Calculated properties

Calculations on EuAl3(BO3)4 (C2) (T = 600 K) with DFT-r2SCAN yield a frequency ω at which the normalized cumulative κ_L of 100 nm grains reaches 50% of 163 cm⁻¹ and a frequency ω at which the normalized cumulative κ_L of 100 nm grains reaches 90% of 434 cm⁻¹.
With r2SCAN+rVV10, we obtain for α-TiNBr (Pmmn) (at 600 K) a frequency ω at which the normalized cumulative κ_L of 100 nm grains reaches 50% of 118 cm⁻¹ and a frequency ω at which the normalized cumulative κ_L of 100 nm grains reaches 90% of 529 cm⁻¹.
With DFT-r2SCAN, we obtain for Ba2Cu(PO4)2 (C2/m) (T = 300 K) a frequency ω at which the normalized cumulative κ_L of 100 nm grains reaches 50% of 60 cm⁻¹ and a frequency ω at which the normalized cumulative κ_L of 100 nm grains reaches 90% of 193 cm⁻¹.
With DFT-r2SCAN, we obtain for TiRhBi (F-43m) (T = 300 K) a frequency ω at which the normalized cumulative κ_L of 100 nm grains reaches 50% of 65 cm⁻¹ and a frequency ω at which the normalized cumulative κ_L of 100 nm grains reaches 90% of 164 cm⁻¹.
With DFT-r2SCAN, we obtain for LaTa7O19 (P-6c2) (T = 300 K) a frequency ω at which the normalized cumulative κ_L of 100 nm grains reaches 50% of 97 cm⁻¹ and a frequency ω at which the normalized cumulative κ_L of 100 nm grains reaches 90% of 361 cm⁻¹.
Calculations on MgZr4O9 (C2/m) (at 300 K) with DFT-r2SCAN yield a frequency ω at which the normalized cumulative κ_L of 100 nm grains reaches 50% of 104 cm⁻¹ and a frequency ω at which the normalized cumulative κ_L of 100 nm grains reaches 90% of 227 cm⁻¹.
Calculations on MgVF4 (Cmmm) (T = 600 K) with r2SCAN+U yield a frequency ω at which the normalized cumulative κ_L of 100 nm grains reaches 50% of 138 cm⁻¹ and a frequency ω at which the normalized cumulative κ_L of 100 nm grains reaches 90% of 298 cm⁻¹.
Calculations on spinel ZnCr2S4 (Fd-3m) (at 600 K) with DFT-r2SCAN yield a frequency ω at which the normalized cumulative κ_L of 100 nm grains reaches 50% of 81 cm⁻¹ and a frequency ω at which the normalized cumulative κ_L of 100 nm grains reaches 90% of 190 cm⁻¹.